Computed values

r²SCAN+rVV10 gives C$_{9}$H$_{13}$N$_{3}$OSSn [No. 4] a main component V$_{zz}$ of the EFG tensor at Sn of 48.0 ×10²¹ V/m², an EFG asymmetry parameter η at the Sn site of 0.04, a main component V$_{zz}$ of the EFG tensor at O of 19.7 ×10²¹ V/m², an EFG asymmetry parameter η at the O site of 0.33, a magnitude of C$_{Q}$(O) of 12.2 MHz and a highest O NQR frequency of 3.59 MHz.